At the r²SCAN level, Mg$_2$Ag$_3$In (C2/c) shows a L* value of 91, a redness (a*) of -1, a colour coordinate b* of 2 and a colour coordinate C* (CIELAB) of 2.
According to rVV10, InGeS$_3$ (C2/m) has a wavenumber of the lowest-lying optical phonon at the Brillouin zone centre (negative if imaginary) of 29.96 cm^-1.
At the r²SCAN level, Cr$_2$Pd$_9$In (P4/mmm) shows a magnetization M of 0.0 Bohr magnetons per atom.
According to HSE06, MgV$_2$Br$_6$ (C2/m) has a calculated electronic band gap of 4.1 eV.